DFT results

r²SCAN predicts that La2Cu2Cd [Cmmm] has a magnetic moment of 0.00 μB/formula unit.